Simulation summary

Q: What does DFT-r2SCAN give for ordered Hf$_{0.75}$Ti$_{0.25}$Zn (space group P4/mmm)?
A: The inverse volume compressibility is 122 GPa.

Q: What does DFT-r2SCAN give for Ga$_4$NbRu$_5$ (space group P4/mmm)?
A: The inverse volume compressibility is 228 GPa.